DFT results

| compound | space group | theory | remark | result |
|---|---|---|---|---|
| ferroelectric LiNbO3 | R3c | MS2 | - | conventional cell volume (hexagonal axes) 321.8 Å³; number of atoms in the cell 30 |
| rhombohedral Cd1 O6 Se2 Tl2 | R-3m | revTPSS | - | unit cell volume (hexagonal axes, 33 atoms) 564.7 Å³; volume per atom 17.11 Å³ |
| orthorhombic Mg2 O4 Zr1 | Pbam | r²SCAN | - | unit cell volume (14 atoms) 160.4 Å³ |
| tetragonal Cd1 Cu2 S4 Ti1 | I-42m | N12 | - | unit cell volume 314.3 Å³; number of atoms in the cell 16 |
| orthorhombic Ge1 Te4 Zr1 | Cmc21 | BLYP | it relaxed far from the starting structure | volume of the unit cell 1524 Å³; number of formula units Z 4 |
| hexagonal Hf2 N6 Nb1 Ti3 | P-6m2 | PET-OMAD-S (machine-learned potential) | - | cell volume V 122.0 Å³; number of formula units Z 1; volume per atom 10.17 Å³ |
| tetragonal Hg1 Te2 Zn1 | I-42d | HSE | - | volume of the unit cell 510.7 Å³; number of formula units Z 4 |
| Na2PdS2 | Cmc21 | rev-vdW-DF2 | - | volume of the unit cell 398.8 Å³; number of formula units Z 4 |